Calculated properties

crystal & symmetry & functional & density of states within about 0.2 eV of the Fermi energy [states/eV per atom] \\
\hline
Zr2TaWN2 & P4mm & PBE & 0.870 \\